Computed values

TiV2Ir intermetallic (F-43m)
functional: r2SCAN meta-GGA
density of states at the Fermi level with spin-orbit coupling: 0.58 per eV per atom
cohesive energy with SOC: 5.65 eV/atom

tetragonal perovskite barium titanium oxide, substitutional lanthanum impurity at the titanium site
functional: DD-RSH-CAM
remark: further charges may be stable; By its imaginary polar vibration the perfect crystal would distort at 0 K, and these numbers are for the undistorted form
full width at half maximum of the emission band at 300 K for electron capture at charge 0: 0.72 eV

lanthanum bismuth telluride (La6Bi5Te) (C2/m)
functional: r2SCAN+rVV10
bulk modulus: 55 GPa

Fr2LiCeCl6 (Fm-3m)
functional: r2SCAN+U
Ce-site μ_spin magnitude (incl. SOC): 0.98 μB
total spin magnetization with SOC: 0.99 μB per formula unit

In2Ga6Se7S (P3m1)
functional: PET-MAD-S 1.6+D3(BJ) (machine-learned potential)
bulk modulus: 34 GPa

magnesium cadmium telluride (MgCd4Te5) (R3m)
functional: r2SCAN+rVV10 shifted to the HSE06 gap
calculated absorption onset relative to the band gap: 0.05 eV
photon energy at which the direct absorption coefficient reaches 10 μm⁻¹: 2.95 eV
linear absorption coefficient (direct transitions, 589 nm): 3.6 per μm
ideal solar cell efficiency for a 0.5 μm thick absorber with direct absorption only: 25.3 %

Ti5Si3(0001)/Si0.5Ge0.5(111) interface with N substituted for Ge or Si, incorporated dose: 0.63x10^14 at/cm2
functional: r2SCAN meta-GGA
remark: another sort of site lies lower; an idealized interface; this method failed its lab check
ΔSBH for electrons (doped − undoped): -0.02 eV

CuAg2Zn4 (C2/m)
functional: r2SCAN meta-GGA
formation energy per atom: 0.02 eV/atom

Sm4GaSbS9 (Aea2)
functional: HSE06+D3
remark: 4f levels left out
calculated minimum vertical gap between the valence and conduction bands: 3.09 eV
experiment: band gap 2.23 eV (orthorhombic)

RbCa(NH2)3 (C2/c)
functional: HSE06 hybrid DFT
calculated bandgap: 3.47 eV

bcc lithium(110)/hexagonal cobalt(0001) junction, fit 2
functional: r2SCAN+rVV10
work of separation: 2.20 J m-2
minimum atom–atom distance between film and substrate: 2.41 Å
Φ(Li) − Φ(Co): -1.74 eV

HfZr3Bi4 (Pmmn), neutral Zr-on-Hf antisite, 32-atom cell, from the pure elements
functional: DFT (PBEsol)
ΔEf: -0.41 eV